r2SCAN predicts that Y11Mg9Pt4 (Cmmm) has an electronic DOS at the Fermi energy of 0.86 per eV per atom.